Computed values

Crystal; Space group; Case; Functional; RPBE equilibrium volume [Å³/atom]; Formation energy computed using the RPBE functional [eV per atom]
Li2NiGa; #216; compare: mixture; RPBE; 13.27; -0.269